Calculated properties

formula; symmetry; method; result
Zr10BSb6; P-31m; r²SCAN; "Zr–B nearest-neighbor distance 2.45 Å; first-neighbor distance r(Zr–Zr) 2.90 Å; Zr–Sb nearest-neighbor distance 2.91 Å"
Pd2Sr5; C2/c; r²SCAN; Sr–Pd nearest-neighbor distance 3.07 Å